Simulation summary

nickel palladium telluride (NiPdTe) in Pnma | r²SCAN (remark: metallic, and in good metals electrons carry most of the heat) | electronic thermal conductivity by Wiedemann Franz at 300 K: 26 W/(m K) | bulk over shear modulus: 3.18 | longitudinal sound speed: 4.34 km/s | transverse sound speed: 2.05 km/s | mean sound speed: 2.30 km/s | Debye temperature: 269 K | minimum lattice thermal conductivity: 0.72 W/(m K)
Cu2BeSiTe4 in I-4, temperature: 600, bands: hse06, carriers: holes, doping: 19 | strained cells' stresses (r2SCAN+rVV10) | longitudinal modulus, as AMSET was given it: 107 GPa
cesium silver sulfide (CsAg3S2) in C2/m | r²SCAN | electronic permittivity: 6.33 | ionic permittivity: 6.88 | refractive index: 2.52 | birefringence: 0.367 | reflectance below the gap: 0.186 | electronic polarisability: 22.4 Å³ per formula unit
thallium actinium protactinium sulfide (Tl2Ac2PaS6) in C2/m | r2SCAN+rVV10 shifted to the HSE06 gap | refractive index at long wavelengths: 2.26 | electronic permittivity: 5.10 | refractive index at 589 nm: 2.40 | birefringence at long wavelengths: 0.086 | birefringence at 589 nm: 0.146 | onset of direct absorption at 1 per μm: 2.32 eV
Hf2Nb3AlSi2As in Pnma | r²SCAN | bulk modulus: 171 GPa
ZrNi2Si2 on Si(001) | r2SCAN with HSE06 band edges (remark: this method failed its lab check) | electron barrier: 0.40 eV | hole barrier: 0.72 eV
niobium cobalt boride (Nb2CoB2) in P4/mbm, j: 0.0, double counting: fixed, bands: pbesol, kelvin: 600 | PBEsol+DMFT at 600 K with J = 0 eV and a fixed double counting, paramagnetic | paramagnet's gap by DMFT: 0.0 eV | mass enhancement by DMFT: 1.46 | electronic heat capacity coefficient γ by DMFT, per formula unit: 27.7 mJ/(mol K²) | paramagnet's largest lasting local moment along one axis by DMFT: 0.38 μB | largest instantaneous local moment along one axis by DMFT: 1.60 μB
ZnBi2ZrO6 in R3 | GGA-PBEsol (remark: without LO-TO splitting) | top optical phonon: 654 cm-1
RbCaAsO4 in Cmcm | r2SCAN shifted to the HSE06 gap | onset of direct absorption at 1 per μm: 6.15 eV | calculated onset above band gap: 0.59 eV | onset of direct absorption at 10 per μm: 6.78 eV | direct absorption at 589 nm: 0.00 per μm | efficiency of an ideal solar cell 0.5 μm thick by direct absorption: 0.0 %
C14H13PS in P2_1 | r2SCAN+rVV10 | elastic constant (C11): 20.8 GPa | elastic constant (C12): 6.8 GPa | elastic constant (C13): 4.5 GPa | elastic constant (C22): 14.6 GPa | elastic constant (C23): 8.2 GPa | elastic constant (C33): 18.2 GPa
junction between β-AlGaO3 and β-Al0.75In0.25GaO3, (001) orientation, at the in-plane lattice constant of β-Al0.75In0.25GaO3 | a dielectric-dependent hybrid with spin–orbit coupling | electron barrier from the first layer into the second: -0.482 eV | calculated first layer's gap: 6.041 eV | calculated second layer's gap: 5.496 eV
calcium disulfide (CaS2) in I4/mcm | r²SCAN | energy above hull: 66 meV/atom | cohesive energy: 4.24 eV/atom | density: 2.75 g/cm³
Fe5Al6 intermetallic in C2/m, Cr_Fe defect (8-fold site), substitution level 1/15 | AM05 | density of states within about 0.4 eV of the Fermi level: 0.963 states/eV per atom | spin polarisation near the Fermi level: -43.11 % | net spin moment of the cell: 13 μB | largest spin moment on one atom: 2.373 μB
MnRhPt6 in Fm-3m | r²SCAN | shear modulus: 88.8 GPa | Young's modulus: 238 GPa | Poisson ratio: 0.34 | density: 18.5 g/cm³ | hydrostatic bulk modulus: 250 GPa | universal anisotropy index: 0.24
TeP2O6F2 in P-3, (0001) in-plane biaxial strain of -0.5% | r2SCAN+D3(BJ) | volume: 14.1 Å³/atom
La3N2Se in P-3m1 | r²SCAN | field gradient Vzz (N): 0.44 ×10²¹ V/m² | field gradient's asymmetry (N): 0.00 | quadrupole coupling size (N): 0.215 MHz | highest NQR line (N): 0.161 MHz | field gradient Vzz (Se): 3.12 ×10²¹ V/m² | field gradient's asymmetry (Se): 0.00
chromium niobate (CrNbO4) in I4_1md, calculated at 300 K | r2SCAN+U | lattice thermal conductivity: 9.6 W/(m K) | isotopically pure lattice thermal conductivity: 9.6 W/(m K) | lattice thermal conductivity in 100 nm grains: 6.4 W/(m K) | lattice thermal diffusivity: 3.4 mm²/s | isochoric heat capacity: 2.80 MJ/(m³ K) | heat capacity weighted anharmonic linewidth percent of frequency: 2.1
Sb8Se3S9 in P-1 | HSE06 | calculated least direct gap: 1.80 eV | calculated band gap with spin-orbit coupling: 1.63 eV | calculated least direct gap with spin-orbit coupling: 1.73 eV
Ca2La4Pd3Pt3 intermetallic in I4/mmm | HSE06 | energy of formation: -0.99 eV/atom
Ca2AuAg intermetallic in P4/mmm | HSE06 | energy of formation: -0.49 eV/atom
a-Si80N11H9 (at.%, density 2.501 g/cm³) | r2SCAN+rVV10 (remark: a learned potential made the glass) | Young's modulus: 121.365 GPa | mean coordination: 3.896 | mean bond length: 2.233 Å | formation energy: 0.080 eV/atom | pressure: 3.227 GPa
In2Ga4Te5Se, As_Te defect (site 3 of 5) in a sheet, substitution level 1/15 | HSE06 (remark: doubtful) | net spin moment of the cell: 1 μB
Ta4Pd3Se12 in C2/m | r2SCAN+rVV10 | resistivity times mean free path along worst axis: 653 ×10⁻¹⁶ Ω m²
Cu2As2Se5 in C2/m | r2SCAN+rVV10 | volume: 23.1 Å³/atom
vanadium monoxide (VO) in Pm-3m | r²SCAN | largest atomic moment: 0.63 μB | magnetisation: 0.05 T | size of the spin polarisation at Fermi level: 15 % | lead of parallel spins over the best other order: -7.7 meV per magnetic atom
Rh2AuZn3 intermetallic in Cmmm | r²SCAN | mean Bader basin volume (Rh): 16.6 Å³ | mean Bader basin volume (Au): 18.4 Å³ | mean Bader basin volume (Zn): 10.7 Å³
platinum gallium selenide (Pt2GaSe6) in C2/m | r2SCAN+D4 | energy of formation: -0.44 eV/atom
GaP(001)–HfC interface | r2SCAN with HSE06 band edges (remark: this method failed a lab check: a barrier's change between two contacts on one III–V crystal; this method failed a lab check: a barrier's change between two nitrides or other such compounds on Si or Ge) | electron barrier: 0.947 eV | hole barrier: 1.29 eV
silver indium bismuth antimonide (Ag4InBi3Sb4) in Pm | SG4 | density of states within about 0.4 eV of the Fermi level: 0.416 states/eV per atom
Sn4OF6 (010) surface in P2_12_12_1, d_slab = 10.7 Å | GGA-PBEsol | surface electron affinity: 2.43 eV
a-Si0.53Al0.19Mg0.18Zr0.1O1.298N0.285 | r2SCAN with HSE06's shift (remark: a learned potential made the glass) | calculated Tauc gap: 4.57 eV | refractive index at 633 nm: 1.708
P42/nmc ZrO2(001) on C2221 Y3TaO7(010), fit 2 | r2SCAN+rVV10 | work of separation: 1.68 J/m² | shortest distance across: 2.12 Å | interface dipole: -0.193 eV